First-principles data

Crystal & Space group & Functional & Result \\
\hline
CGe2Si3 & I-4m2 & r2SCAN+rVV10 & volume of the unit cell (Z = 2) 205.1 Å³ \\
rhombohedral FOTb & - & DFT (PBEsol) & volume of the unit cell (hexagonal axes) 238.9 Å³; number of formula units Z 6 \\